{"compound": "tetragonal Zr5Os4Ag", "space_group": "P4/mmm", "method": "DFT-r2SCAN", "energy above hull [meV/atom]": 25, "cohesive energy [eV/atom]": 6.88, "states at Fermi level [per eV per atom]": 0.40, "unenhanced Sommerfeld coefficient [mJ/(mol K²)]": 9.5, "density [g/cm³]": 12.17, "formation energy with spin-orbit coupling [eV/atom]": -0.491}
{"compound": "orthorhombic FeNi8Ge2", "space_group": "Immm", "method": "DFT-r2SCAN", "energy above hull [meV/atom]": 72, "cohesive energy [eV/atom]": 4.65, "states at Fermi level [per eV per atom]": 0.69, "unenhanced Sommerfeld coefficient [mJ/(mol K²)]": 17.9, "density [g/cm³]": 8.80}
{"compound": "La2CoN", "space_group": "Immm", "method": "r²SCAN+rVV10", "energy above hull [meV/atom]": 137, "cohesive energy [eV/atom]": 5.25, "states at Fermi level [per eV per atom]": 0.51, "unenhanced Sommerfeld coefficient [mJ/(mol K²)]": 4.80, "density [g/cm³]": 6.09}
{"compound": "tetragonal YCo2P2", "space_group": "I4/mmm", "method": "DFT-r2SCAN", "energy above hull [meV/atom]": 0.0, "cohesive energy [eV/atom]": 5.10, "states at Fermi level [per eV per atom]": 0.40, "unenhanced Sommerfeld coefficient [mJ/(mol K²)]": 4.65, "density [g/cm³]": 6.50}
{"compound": "tetragonal Pt2PdIn", "space_group": "P4/mmm", "method": "DFT-r2SCAN", "energy above hull [meV/atom]": 5, "cohesive energy [eV/atom]": 4.92, "states at Fermi level [per eV per atom]": 0.84, "unenhanced Sommerfeld coefficient [mJ/(mol K²)]": 7.96, "density [g/cm³]": 15.75, "formation energy with spin-orbit coupling [eV/atom]": -0.430}
{"compound": "Na8EuSn6", "space_group": "P21/m", "method": "DFT-r2SCAN", "energy above hull [meV/atom]": 9, "cohesive energy [eV/atom]": 2.35, "states at Fermi level [per eV per atom]": 0.17, "unenhanced Sommerfeld coefficient [mJ/(mol K²)]": 6.1, "density [g/cm³]": 3.70, "formation energy with spin-orbit coupling [eV/atom]": -0.329}
{"compound": "orthorhombic Y2CuGe6", "space_group": "Amm2", "method": "DFT-r2SCAN", "energy above hull [meV/atom]": 67, "cohesive energy [eV/atom]": 4.37, "states at Fermi level [per eV per atom]": 0.22, "unenhanced Sommerfeld coefficient [mJ/(mol K²)]": 4.59, "density [g/cm³]": 6.42}
{"compound": "Sc6GaTe2", "space_group": "P-62m", "method": "DFT-r2SCAN", "energy above hull [meV/atom]": 12, "cohesive energy [eV/atom]": 4.31, "states at Fermi level [per eV per atom]": 0.41, "unenhanced Sommerfeld coefficient [mJ/(mol K²)]": 8.64, "density [g/cm³]": 4.87, "formation energy with spin-orbit coupling [eV/atom]": -0.802}
{"compound": "tetragonal NbPd12Ga3", "space_group": "P4/mmm", "method": "DFT-r2SCAN", "energy above hull [meV/atom]": 28, "cohesive energy [eV/atom]": 4.49, "states at Fermi level [per eV per atom]": 0.54, "unenhanced Sommerfeld coefficient [mJ/(mol K²)]": 20.5, "density [g/cm³]": 11.05}
{"compound": "monoclinic Ta2CrMn8Al", "space_group": "Cm", "method": "DFT-r2SCAN", "energy above hull [meV/atom]": 103, "cohesive energy [eV/atom]": 4.07, "states at Fermi level [per eV per atom]": 0.59, "unenhanced Sommerfeld coefficient [mJ/(mol K²)]": 16.8, "density [g/cm³]": 8.70, "formation energy with spin-orbit coupling [eV/atom]": -0.006}
{"compound": "cubic Pt3Bi2S2", "space_group": "I2_13", "method": "DFT-r2SCAN", "energy above hull [meV/atom]": 51, "cohesive energy [eV/atom]": 4.31, "states at Fermi level [per eV per atom]": 0.19, "unenhanced Sommerfeld coefficient [mJ/(mol K²)]": 3.15, "density [g/cm³]": 11.56, "formation energy with spin-orbit coupling [eV/atom]": -0.305}
{"compound": "Pd5Pt6Zn", "space_group": "Immm", "method": "DFT-r2SCAN", "energy above hull [meV/atom]": 7, "cohesive energy [eV/atom]": 4.82, "states at Fermi level [per eV per atom]": 1.47, "unenhanced Sommerfeld coefficient [mJ/(mol K²)]": 41.5, "density [g/cm³]": 16.38, "formation energy with spin-orbit coupling [eV/atom]": -0.149}
{"compound": "orthorhombic SrCaPt", "space_group": "Pnma", "method": "DFT-r2SCAN", "energy above hull [meV/atom]": 0.0, "cohesive energy [eV/atom]": 3.96, "states at Fermi level [per eV per atom]": 0.29, "unenhanced Sommerfeld coefficient [mJ/(mol K²)]": 2.07, "density [g/cm³]": 6.30, "formation energy with spin-orbit coupling [eV/atom]": -0.742}
{"compound": "orthorhombic Ce3PdPt2InSn2", "space_group": "Amm2", "method": "DFT-r2SCAN", "energy above hull [meV/atom]": 0.0, "cohesive energy [eV/atom]": 5.09, "states at Fermi level [per eV per atom]": 0.71, "unenhanced Sommerfeld coefficient [mJ/(mol K²)]": 15.12, "density [g/cm³]": 10.11, "formation energy with spin-orbit coupling [eV/atom]": -1.035}
{"compound": "rhombohedral Ti7Al6", "space_group": "R-3m", "method": "DFT-r2SCAN", "energy above hull [meV/atom]": 71, "cohesive energy [eV/atom]": 4.53, "states at Fermi level [per eV per atom]": 0.59, "unenhanced Sommerfeld coefficient [mJ/(mol K²)]": 18.2, "density [g/cm³]": 3.86}
{"compound": "tetragonal K2AgSnBr6", "space_group": "I4/m", "method": "r²SCAN+rVV10", "energy above hull [meV/atom]": 37, "cohesive energy [eV/atom]": 2.93, "states at Fermi level [per eV per atom]": 0.17, "unenhanced Sommerfeld coefficient [mJ/(mol K²)]": 4.0, "density [g/cm³]": 4.10, "formation energy with spin-orbit coupling [eV/atom]": -1.184}
{"compound": "tetragonal CuSn2", "space_group": "I4/mcm", "method": "DFT-r2SCAN", "energy above hull [meV/atom]": 156, "cohesive energy [eV/atom]": 3.32, "states at Fermi level [per eV per atom]": 0.38, "unenhanced Sommerfeld coefficient [mJ/(mol K²)]": 2.67, "density [g/cm³]": 8.02, "formation energy with spin-orbit coupling [eV/atom]": 0.161}
{"compound": "tetragonal Cu4CoS4", "space_group": "I-42m", "method": "DFT-r2SCAN", "energy above hull [meV/atom]": 36, "cohesive energy [eV/atom]": 3.88, "states at Fermi level [per eV per atom]": 0.12, "unenhanced Sommerfeld coefficient [mJ/(mol K²)]": 2.43, "density [g/cm³]": 4.97}
{"compound": "V4Mo3Ru", "space_group": "Pmmm", "method": "DFT-r2SCAN", "energy above hull [meV/atom]": 3, "cohesive energy [eV/atom]": 5.47, "states at Fermi level [per eV per atom]": 0.50, "unenhanced Sommerfeld coefficient [mJ/(mol K²)]": 9.44, "density [g/cm³]": 8.76}
{"compound": "cubic KLi4Cu3Cl12", "space_group": "Im-3", "method": "DFT-r2SCAN", "energy above hull [meV/atom]": 45, "cohesive energy [eV/atom]": 3.08, "states at Fermi level [per eV per atom]": 0.71, "unenhanced Sommerfeld coefficient [mJ/(mol K²)]": 33.2, "density [g/cm³]": 2.80}
{"compound": "orthorhombic La3IrTe2", "space_group": "Fddd", "method": "r²SCAN+rVV10", "energy above hull [meV/atom]": 2, "cohesive energy [eV/atom]": 5.71, "states at Fermi level [per eV per atom]": 0.59, "unenhanced Sommerfeld coefficient [mJ/(mol K²)]": 8.40, "density [g/cm³]": 7.55, "formation energy with spin-orbit coupling [eV/atom]": -1.486}
{"compound": "monoclinic W3MoAl", "space_group": "C2/m", "method": "DFT-r2SCAN", "energy above hull [meV/atom]": 93, "cohesive energy [eV/atom]": 6.66, "states at Fermi level [per eV per atom]": 0.48, "unenhanced Sommerfeld coefficient [mJ/(mol K²)]": 5.65, "density [g/cm³]": 14.36, "formation energy with spin-orbit coupling [eV/atom]": -0.024}
{"compound": "tetragonal SrRh2Zn2B", "space_group": "P4/mmm", "method": "DFT-r2SCAN", "energy above hull [meV/atom]": 1, "cohesive energy [eV/atom]": 4.15, "states at Fermi level [per eV per atom]": 0.47, "unenhanced Sommerfeld coefficient [mJ/(mol K²)]": 6.66, "density [g/cm³]": 7.27}
{"compound": "BaMg4Ge3", "space_group": "P4/mmm", "method": "DFT-r2SCAN", "energy above hull [meV/atom]": 0.0, "cohesive energy [eV/atom]": 3.05, "states at Fermi level [per eV per atom]": 0.07, "unenhanced Sommerfeld coefficient [mJ/(mol K²)]": 1.36, "density [g/cm³]": 4.01}